According to r2SCAN with HSE06 band edges, a substitutional Sc impurity at the Mg site in monoclinic Al14 Mg3 O24 [#8] (on the 2a site, fractional coordinates 0.17, 0, 0.42) (remark: further charges may be stable) has a N_unpaired (q = +1) of 0.00 and a N_unpaired (q = 0) of 1.
According to r2SCAN with HSE06 band edges, a substitutional Ba impurity at the Rb site in hexagonal RbMgF3 [#194] (2b site (0, 0, 0.25)) (remark: further charges may be stable) has a N_unpaired (q = +1) of 0.00 and a N_unpaired (q = 0) of 1.
At the r2SCAN with HSE06 band edges level, a substitutional N impurity at the O site in walstromite (BaCa2Si3O9) (on the 2i (0.14, 0.86, 0.35) site) shows a N_unpaired (q = +2) of 1, a N_unpaired (q = +1) of 0.00, a N_unpaired (q = 0) of 1 and a N_unpaired (q = -1) of 0.00.
According to r2SCAN+rVV10 with HSE06 band edges, Te vacancy in Ag2MgSiTe4 [I-42m] (remark: further charges may be stable) has a N_unpaired (q = +2) of 0.00, a N_unpaired (q = +1) of 1 and a N_unpaired (q = 0) of 0.00.
According to r2SCAN with HSE06 band edges, Mg vacancy in CaMgSi2O6 [C2/c] has a N_unpaired (q = -1) of 1 and a N_unpaired (q = -2) of 0.00.
At the r2SCAN with HSE06 band edges level, a Cu-on-Si antisite in orthorhombic Cu8SiSe6 (remark: further charges may be stable; By its imaginary polar vibration the perfect crystal would distort at 0 K, and these numbers are for the undistorted form) shows a N_unpaired (q = -1) of 2, a N_unpaired (q = -2) of 1 and a N_unpaired (q = -3) of 0.00.
At the r2SCAN+rVV10 with HSE06 band edges level, a substitutional Cl impurity at the Se site in monoclinic B1 Rb1 Se3 [#14] (on the 4e position, fractional coordinates 0.04, 0.69, 0.86) shows a N_unpaired (q = +1) of 0.00, a N_unpaired (q = 0) of 1 and a N_unpaired (q = -1) of 0.00.
According to r2SCAN with HSE06 band edges, a substitutional P impurity at the Si site in paracelsian-type SrGa2Si2O8 (on the 4e position, fractional coordinates 0.45, 0.7, 0.06) (remark: further charges may be stable) has a N_unpaired (q = +1) of 0.00 and a N_unpaired (q = 0) of 1.
At the r2SCAN with HSE06 band edges level, a substitutional Y impurity at the Sr site in cubic Co1 H6 K1 Sr1 [#216] (remark: further charges may be stable) shows a N_unpaired (q = +1) of 0.00 and a N_unpaired (q = 0) of 1.
According to r2SCAN with HSE06 band edges, a Sr-on-Ga antisite in monoclinic Ga2 O4 Sr1 [#4] (on the 2a site, fractional coordinates 0.27, 0.34, 0.2) (remark: further charges may be stable) has a N_unpaired (q = 0) of 1 and a N_unpaired (q = -1) of 0.00.
At the r2SCAN with HSE06 band edges level, a Ca-on-Mo antisite in powellite (CaMoO4) shows a N_unpaired (q = -4) of 0.00.
According to r2SCAN with HSE06 band edges, an O vacancy defect in triclinic Al4 Ba3 O9 [#2] (on the 2i (0.04, 0.79, 0.37) site) (remark: further charges may be stable) has a N_unpaired (q = +2) of 0.00, a N_unpaired (q = +1) of 1 and a N_unpaired (q = 0) of 0.00.
At the r2SCAN with HSE06 band edges level, O vacancy in Sr3ZnPdO6 [R-3c] shows a N_unpaired (q = +2) of 0.00, a N_unpaired (q = +1) of 1, a N_unpaired (q = 0) of 0.00 and a N_unpaired (q = -1) of 1.
According to r2SCAN with HSE06 band edges, a substitutional N impurity at the O site in monoclinic Ga1 O4 V1 [#12] (on the 4i (0.14, 0, 1.0) site) has a N_unpaired (q = +3) of 0.00, a N_unpaired (q = +2) of 1, a N_unpaired (q = +1) of 0.00 and a N_unpaired (q = -1) of 0.00.
At the r2SCAN with HSE06 band edges level, a substitutional vanadium impurity at the W site in monoclinic O9 Sr3 W2 [#15] (remark: further charges may be stable) shows a N_unpaired (q = +3) of 0.00, a N_unpaired (q = +2) of 1, a N_unpaired (q = +1) of 0.00, a N_unpaired (q = -1) of 0.00 and a N_unpaired (q = -2) of 1.
At the r2SCAN with HSE06 band edges level, the Ti self-interstitial in monoclinic O20 Sn9 Ti1 [#12] (remark: further charges may be stable) shows a N_unpaired (q = +4) of 0.00 and a N_unpaired (q = +3) of 1.
At the r2SCAN with HSE06 band edges level, Li on Sr's site in SrHfO3 [Pnma] shows a N_unpaired (q = +1) of 0.00, a N_unpaired (q = 0) of 1 and a N_unpaired (q = -1) of 0.00.
At the r2SCAN with HSE06 band edges level, Ge on La's site in La3CuGeS7 [P63] shows a N_unpaired (q = +1) of 0.00, a N_unpaired (q = 0) of 1 and a N_unpaired (q = -1) of 0.00.
According to r2SCAN with HSE06 band edges, a substitutional Sb impurity at the Ge site in monoclinic Cu2 Ge1 Hg1 S2 Se2 [#5] has a N_unpaired (q = +1) of 0.00 and a N_unpaired (q = 0) of 1.
At the r2SCAN with HSE06 band edges level, the W self-interstitial in rhombohedral Ca3 O6 W1 [#148] (remark: further charges may be stable) shows a N_unpaired (q = +6) of 0.00, a N_unpaired (q = +5) of 1, a N_unpaired (q = +3) of 1, a N_unpaired (q = +2) of 2 and a N_unpaired (q = +1) of 1.
At the r2SCAN with HSE06 band edges level, Cr on Ni's site in La2MgNiO6 [R-3] (remark: Its formation energy is below zero at every Fermi level, so either the crystal takes up this defect in bulk, or a competing phase that would limit it isn't listed) shows a N_unpaired (q = +2) of 0.00, a N_unpaired (q = +1) of 1, a N_unpaired (q = 0) of 2 and a N_unpaired (q = -1) of 3.
According to r2SCAN+rVV10 with HSE06 band edges, a substitutional Pb impurity at the Tl site in rhombohedral Lu1 Te2 Tl1 [#166] (remark: further charges may be stable) has a N_unpaired (q = +1) of 0.00 and a N_unpaired (q = 0) of 1.
At the r2SCAN with HSE06 band edges level, Mg on Ga's site in RbGaCr2O8 [C2/m] shows a N_unpaired (q = 0) of 1 and a N_unpaired (q = -1) of 0.00.
According to r2SCAN with HSE06 band edges, interstitial O in Na2PdO2 [Immm] (remark: further charges may be stable) has a N_unpaired (q = 0) of 0.00 and a N_unpaired (q = -1) of 1.